hybrid DFT (HSE06) gives an I-42d AgAlTe2(110)/F-43m ZnTe(110) stack (remark: not checked against measurements) a VBO (AgAlTe2 − ZnTe) of 0.02 eV and a CBO (AgAlTe2 − ZnTe) of -0.05 eV.

r²SCAN with HSE06 band edges predicts that the point defect O_i in aluminum vanadium oxide (AlVO4) (space group No. 2) has an E_ZPL (hole capture, initial charge -1) of 2.52 eV and a classical activation barrier to radiationless hole capture at a centre of charge -1 of 0.03 eV.